Calculations on rhombohedral intermetallic Ti$_{4}$Ni$_{3}$Pd in R$\bar{3}$m with DFT (r2SCAN) yield a formation enthalpy of -0.36 eV per atom.
With hybrid DFT (HSE06), we obtain for a H-on-O substitution ($\mathrm{H_{O}}$) in a-Sr$_{20}$Ti$_{20}$O$_{60}$ (remark: this method missed its lab check; a learned potential made the glass) a site-to-site standard deviation of the vertical transition level (0 → +1) relative to the valence band maximum of 0.24 eV.
With DFT (r2SCAN), we obtain for the (02-21) surface of LiSc3Rh4 in R-3m a surface formation energy of 1.94 J m⁻².
Calculations on orthorhombic intermetallic ZrCoAl$_{4}$ in Pmma with DFT (r2SCAN) yield a hyperbolic window width of 0.00 eV and an average interband dielectric loss factor ε″ over the 800–2500 nm band of 35.
Calculations on orthorhombic GaTaO$_{4}$ (gallium tantalum oxide) in Cmmm with DFT (r2SCAN) yield an average electron effective mass of 0.66 m0.
With DFT (r2SCAN), we obtain for monoclinic PbTi(PO$_{4}$)$_{2}$ in C2/c a distance to the convex hull of 0.0 meV per atom, a cohesive energy per atom of 5.63 eV per atom, a ρ of 4.61 g/cc and a formation energy per atom including spin-orbit coupling of -2.519 eV per atom.
Calculations on cubic intermetallic IrPd$_{3}$ in Pm$\bar{3}$m with DFT (LDA) (remark: without LO-TO splitting) yield a highest optical phonon frequency at Γ of 239 cm⁻¹.
With r²SCAN+rVV10, we obtain for monoclinic MnIrSe$_{4}$ (manganese iridium selenide) in P2/m a monolayer thickness between outermost atomic centers of 3.00 Å, a strain ε of the layer when freed from the bulk of -3.1 %, an interlayer spacing in the crystal of 5.30 Å and a minimum interatomic separation between neighbouring layers of 3.24 Å.
Calculations on a Zr-on-Nb substitution ($\mathrm{Zr_{Nb}}$) in tetragonal Nb$_{4}$NiAs (niobium nickel arsenide) in P4/mcc (1 of 16 replaced) with DFT (r2SCAN) yield an electronic density of states near the Fermi level (within about 0.4 eV) of 0.819 states/eV per atom.
With AM05, we obtain for B2 W$_{0.5}$Mo$_{0.5}$ a cell volume per atom of 15.4 Å3/atom.
Calculations on tetragonal intermetallic Mg$_{3}$NiAu$_{4}$ in P4/mmm with DFT (r2SCAN) yield a first-neighbor distance r(Ni–Au) of 2.68 Å and a first-neighbor distance r(Mg–Au) of 2.77 Å.
With r²SCAN+rVV10, we obtain for cubic AlN (aluminum nitride) in F$\bar{4}$3m (temperature: 300, grain: 20) a lattice contribution to the c-axis thermal conductivity at room temperature from Boltzmann transport theory at the r2SCAN level of 321.52 W/mK. When AlN (P63mc) is measured, the thermal conductivity is 180 W/(m K) (substrate ceramic).
With r²SCAN+rVV10, we obtain for orthorhombic Mg(NH$_{3}$)$_{2}$Br$_{2}$ in Pnma a cell volume per atom of 12.5 Å3/atom.
With r²SCAN+rVV10, we obtain for monoclinic Rb$_{6}$I$_{2}$BrCl$_{3}$ in C2/m an average electron effective mass of 0.40 m0.
Calculations on orthorhombic Ac$_{2}$BrF$_{5}$ in Immm with DFT (r2SCAN) yield an electric field gradient (EFG) V$_{zz}$ at actinium nuclei of 23.6 ×10²¹ V/m², an Ac-site field-gradient asymmetry parameter of 0.39, an electric field gradient (EFG) V$_{zz}$ at bromine nuclei of -10.9 ×10²¹ V/m², a Br-site field-gradient asymmetry parameter of 0.25, an absolute value of eQV_zz/h at the bromine nucleus of 81.1 MHz and a maximum bromine nuclear quadrupole resonance (NQR) frequency of 41.0 MHz.
With r²SCAN+U, we obtain for MgTi2O4 in P21 a magnetic moment of 0.00 μB per atom.
Calculations on substitutional Sb paired with substitutional Al ($\mathrm{Sb_{Si}}$–$\mathrm{Al_{Si}}$) in Si with hybrid DFT (HSE06) yield a M$_{tot}$ (q = 0) of 0 Bohr magnetons.
With DFT (r2SCAN), we obtain for orthorhombic VMn$_{2}$C (vanadium manganese carbide) in Pnma a magnetic moment of 0.00 μB per atom.
With r²SCAN+rVV10, we obtain for TiAl(001) (P4/mmm) on a Nb$_{2}$Se$_{9}$(001) (P$\bar{1}$) substrate (remark: this method failed a lab check: work of separation) a work of separation (WoS) of 4.11 J m⁻².
Calculations on orthorhombic intermetallic FePt$_{2}$Cu in Pmmm with DFT (r2SCAN) yield an average interband dielectric loss factor ε″ over the 800–2500 nm band of 23.
With DFT (r2SCAN), we obtain for rhombohedral Gd$_{6}$IrO$_{12}$ (gadolinium iridium oxide) in R$\bar{3}$ a ρ of 8.25 g/cc, an energy above the convex hull of competing phases of -28 meV per atom and a cohesive energy per atom of 6.59 eV per atom.
With hybrid DFT (HSE06), we obtain for interstitial F in BaPbF6 in R-3 a (1+/0) level relative to the valence band maximum of 1.47 eV, a (1+/0) level's depth below the conduction band minimum of 3.90 eV, a (0/1-) level relative to the valence band maximum of 2.35 eV and a (0/1-) level's depth below the conduction band minimum of 3.01 eV.
Calculations on tetragonal GdCuAs$_{2}$ (gadolinium copper arsenide) in P4/nmm with DFT (r2SCAN) yield a formation enthalpy of -0.92 eV per atom.
Calculations on rhombohedral KBO$_{2}$ in R$\bar{3}$c with DFT (r2SCAN) yield a mean sound velocity (Debye average) of 2.76 km/s, a maximum sound velocity over all directions of 5.89 km/s, a min. single-crystal sound speed (all directions) of 2.13 km/s, a polycrystalline acoustic impedance of 11.8 MRayl and a κ$_{min}$ (Cahill, 300 K) of 0.86 W/mK.
Calculations on cubic intermetallic NiRhCuAl in F$\bar{4}$3m with DFT (r2SCAN) yield a DOS at the Fermi level of 0.34 per eV per atom.
Calculations on NiRh4Pt7 in P-3m1 with DFT (r2SCAN) yield a magnetic moment of 0.35 μB per atom.
With dielectric-dependent PBE0, we obtain for MgSnO$_{3}$ on top of Ge (remark: a learned potential made the glass; this method failed its lab check) a theoretical energy gap of the insulator of 4.000 eV.
With DFT (r2SCAN), we obtain for hexagonal BaAl$_{2}$O$_{4}$ in P6$_{3}$ (at T = 300 K) a cubic-to-harmonic force ratio in percent at classical thermal displacements of 15, a four-phonon scattering as a percentage of all scattering of heat-carrying phonons of 17 and a percentage contribution of tunneling to thermal conductivity of 67.
With r²SCAN+rVV10, we obtain for F-43m GaP(110) on Fm-3m K2SiF6(110) a work of separation (WoS) of 0.32 J m⁻², a minimum interfacial distance of 2.23 Å and a dipole-induced potential shift at the interface of 0.87 eV.
Calculations on orthorhombic Ag$_{2}$CdSnTe$_{2}$Se$_{2}$ in Fmm2 with r²SCANh yield a theoretical E$_{gap}$ of 0.48 eV.
With PBE0, we obtain for rhombohedral ScZn$_{3}$GaS$_{6}$ (scandium zinc gallium sulfide) in R3m a theoretical E$_{gap}$ of 1.32 eV.
Calculations on triclinic BaAg(SeO$_{4}$)$_{2}$ in P$\bar{1}$ with DFT (r2SCAN) yield a hole mass 2° off the a-axis of 2.4 m0 and a hole mass 7° off the (010) normal of 13 m0.